Calculated properties

crystal & space group & functional & remark & net magnetic moment μ [μB per atom] & experiment \\
\hline
Sc$_{4}$Ru$_{3}$Ga & R-3m, no. 166 & r2SCAN & - & 0.00 & - \\
MnVTe$_{4}$ & P2/m, no. 10 & r2SCAN+rVV10 & - & 0.77 & - \\
CsMg2Rh8Ge2As3 & P4/mmm & r2SCAN & - & 0.00 & - \\
NpAm$_{6}$O$_{12}$ & R-3, no. 148 & r2SCAN+U & - & 1.95 & - \\
AgCuAl$_{2}$Te$_{2}$Se$_{2}$ & C2, no. 5 & r2SCAN+rVV10 & - & 0.00 & - \\
CaHf$_{5}$Pd & P2/m, no. 10 & r2SCAN & - & 0.00 & - \\
YCo$_{3}$Ga$_{2}$ & Cmmm, no. 65 & r2SCAN & - & 0.00 & - \\
Ni$_{5}$Pt & P4/mmm, no. 123 & r2SCAN & - & 0.68 & - \\
anatase-type SnO2 & I41/amd & r2SCAN & - & 0.00 & - \\
CrCu$_{5}$Ga$_{2}$ & P4/mmm, no. 123 & r2SCAN & - & 0.00 & - \\
BaY$_{2}$CuO$_{5}$ & Pnma, no. 62 & r2SCAN & - & 0.00 & - \\
NpNi$_{2}$Ge$_{2}$ & I4/mmm, no. 139 & LDA & not the ground state & 0.71 & - \\
V11Ga & Immm & r2SCAN & - & 0.00 & - \\
Sc$_{5}$Zn$_{4}$Al & P4/mmm, no. 123 & r2SCAN & - & 0.00 & - \\
Ni$_{3}$Au & P6$_{3}$/mmc, no. 194 & HSE06 & - & 0.72 & Ni0.75Au0.25 (alloy, Fm-3m): saturation moment per atom = 0.32 μB (quenched solid solution, from saturation magnetisation extrapolated to 0 K) \\
MgNiN & P4/mmm & r2SCAN & - & 0.00 & - \\